Computed values

According to HSE06, chalcopyrite magnesium silicon nitride has a net magnetic moment μ of 0.00 μ_B/atom.